DFT results

With r2SCAN with HSE06 band edges, we obtain for the N<sub>O</sub> defect in paracelsian-type Ga<sub>2</sub>O<sub>8</sub>Si<sub>2</sub>Sr (4e (0.27, 0.64, 0.01)) an unpaired-spin count for q = +2 of 1, an unpaired-spin count for q = +1 of 0.00, an unpaired-spin count for q = 0 of 1 and an unpaired-spin count for q = -1 of 0.00.
With r2SCAN with HSE06 band edges, we obtain for the Zr<sub>Al</sub> defect in sapphire (alumina) an unpaired-spin count for q = +1 of 0.00, an unpaired-spin count for q = 0 of 1 and an unpaired-spin count for q = -1 of 2.
Calculations on N on O's site in LiGaW2O8 [P2/c] (site 4g at 0.39 0.12 0.91) with r2SCAN with HSE06 band edges (remark: further charges may be stable) yield an unpaired-spin count for q = +3 of 0.00, an unpaired-spin count for q = +2 of 1, an unpaired-spin count for q = 0 of 1 and an unpaired-spin count for q = -1 of 0.00.
With r2SCAN with HSE06 band edges, we obtain for the Mg<sub>Sn</sub> defect in inverse spinel magnesium orthostannate [Imma] (remark: further charges may be stable) an unpaired-spin count for q = -1 of 1 and an unpaired-spin count for q = -2 of 0.00.
Calculations on the V<sub>O</sub> defect in praseodymium oxytelluride [I4/mmm] with r2SCAN with HSE06 band edges (remark: further charges may be stable) yield an unpaired-spin count for q = +2 of 0.00, an unpaired-spin count for q = +1 of 1 and an unpaired-spin count for q = 0 of 0.00.
With r2SCAN with HSE06 band edges, we obtain for the V<sub>Rb</sub> defect in BNa<sub>2</sub>O<sub>3</sub>Rb [Pmmn] (remark: further charges may be stable) an unpaired-spin count for q = 0 of 1 and an unpaired-spin count for q = -1 of 0.00.
Calculations on the V<sub>B</sub> defect in BCuO<sub>2</sub> [I-42d] with r2SCAN with HSE06 band edges yield an unpaired-spin count for q = -2 of 1 and an unpaired-spin count for q = -3 of 0.00.
With r2SCAN with HSE06 band edges, we obtain for the Be<sub>Al</sub> defect in aluminum nitride [P4<sub>2</sub>/mnm] (remark: further charges may be stable) an unpaired-spin count for q = 0 of 1 and an unpaired-spin count for q = -1 of 0.00.
Calculations on the Si<sub>Al</sub> defect in AlGaSe<sub>5</sub>Sr<sub>2</sub> [Cmc2<sub>1</sub>] with r2SCAN+rVV10 with HSE06 band edges yield an unpaired-spin count for q = +1 of 0.00, an unpaired-spin count for q = 0 of 1 and an unpaired-spin count for q = -1 of 0.00.
With r2SCAN with HSE06 band edges, we obtain for the O<sub>F</sub> defect in BFMg<sub>2</sub>O<sub>3</sub> [Pnma] (remark: further charges may be stable) an unpaired-spin count for q = 0 of 1 and an unpaired-spin count for q = -1 of 0.00.
Calculations on the Mn<sub>Cu</sub> defect in CuKS [Pnma] with r2SCAN+rVV10 with HSE06 band edges yield an unpaired-spin count for q = +1 of 5 and an unpaired-spin count for q = 0 of 4.
With r2SCAN with HSE06 band edges, we obtain for the V<sub>O</sub> defect in Ba<sub>3</sub>MgO<sub>9</sub>Sb<sub>2</sub> [P6<sub>3</sub>/mmc] (Wyckoff site 6h, x = 0.52, y = 0.04, z = 0.25) an unpaired-spin count for q = +2 of 0.00, an unpaired-spin count for q = +1 of 1, an unpaired-spin count for q = 0 of 0.00, an unpaired-spin count for q = -1 of 1 and an unpaired-spin count for q = -2 of 0.00.
With r2SCAN with HSE06 band edges, we obtain for Al on Si's site in GeSiO4 [P3121] (remark: further charges may be stable) an unpaired-spin count for q = 0 of 1 and an unpaired-spin count for q = -1 of 0.00.
With r2SCAN with HSE06 band edges, we obtain for the Fe<sub>Cd</sub> defect in Be<sub>2</sub>CdSe<sub>3</sub> [Fdd2] an unpaired-spin count for q = +1 of 5, an unpaired-spin count for q = 0 of 4 and an unpaired-spin count for q = -1 of 3.
Calculations on the N<sub>Zn</sub> defect in N<sub>4</sub>WZn<sub>3</sub> [Pmn2<sub>1</sub>] (site multiplicity 4, Wyckoff letter b, coordinates 0.25, 0.33, 0.5) with r2SCAN with HSE06 band edges yield an unpaired-spin count for q = +3 of 0.00, an unpaired-spin count for q = +1 of 0.00, an unpaired-spin count for q = 0 of 1, an unpaired-spin count for q = -1 of 0.00, an unpaired-spin count for q = -2 of 1 and an unpaired-spin count for q = -3 of 0.00.
Calculations on the Eu<sub>Cd</sub> defect in Cd<sub>4</sub>SeTe<sub>3</sub> [R3m] (Wyckoff position 3a (0, 0, 0.74)) with r2SCAN+rVV10 with HSE06 band edges (remark: further charges may be stable) yield an unpaired-spin count for q = 0 of 7.